DFT results

r2SCAN+rVV10 run on orthorhombic BaYbMgAs2 in No. 36 finished: DOS at EF = 0.30 per eV per atom
r2SCAN run on Mg6RhPd in I4/mmm finished: DOS at EF = 0.34 per eV per atom
r2SCAN run on tetragonal Ca3Au2In in No. 123 finished: DOS at EF = 0.53 per eV per atom
r2SCAN run on orthorhombic Y2VRu3 in No. 65 finished: DOS at EF = 0.32 per eV per atom
r2SCAN run on Chevrel phase CdMo6S8 finished: DOS at EF = 0.61 per eV per atom
r2SCAN run on Ti4CoIn3 in P4/mmm finished: DOS at EF = 0.75 per eV per atom
r2SCAN+rVV10 run on monoclinic La12Co5Ni in No. 12 finished: DOS at EF = 0.96 per eV per atom
r2SCAN+U run on orthorhombic Sr3YNi2O8 in No. 38 finished: DOS at EF = 0.068 per eV per atom
r2SCAN run on orthorhombic ZrMoMn in No. 74 finished: DOS at EF = 0.69 per eV per atom
r2SCAN run on tetragonal Sr5Si3F in No. 140 finished: DOS at EF = 0.43 per eV per atom
r2SCAN+rVV10 run on Y4SiSbSe2 in P2/m finished: DOS at EF = 0.23 per eV per atom
r2SCAN run on Ti3Si in I-4 finished: DOS at EF = 0.90 per eV per atom
r2SCAN run on ScNi4Rh in F-43m finished: DOS at EF = 1.01 per eV per atom
r2SCAN+U+rVV10 run on monoclinic Ag2CuCl6 in No. 14 finished: DOS at EF = 0.054 per eV per atom
r2SCAN run on tetragonal CaLa2Pd4Sb3 in No. 115 finished: DOS at EF = 0.33 per eV per atom
r2SCAN run on La3YRh8 in R3m finished: DOS at EF = 0.42 per eV per atom
r2SCAN run on rhombohedral MgRh3Ge7 in No. 167 finished: DOS at EF = 0.22 per eV per atom
r2SCAN run on Ba6Au2N in P21/c finished: DOS at EF = 0.73 per eV per atom
r2SCAN run on tetragonal ordered Mg0.8Zn0.2 in No. 87 finished: DOS at EF = 0.36 per eV per atom
r2SCAN run on tetragonal TaNiIrZn in No. 119 finished: DOS at EF = 0.15 per eV per atom
r2SCAN+rVV10 run on orthorhombic ScGeTe4 in No. 36 finished: DOS at EF = 0.29 per eV per atom
r2SCAN run on Ti3SnCN in P-3m1 finished: DOS at EF = 0.46 per eV per atom
r2SCAN run on Zr7In in Fm-3m finished: DOS at EF = 1.22 per eV per atom
r2SCAN run on orthorhombic ScPdP in No. 62 finished: DOS at EF = 0.034 per eV per atom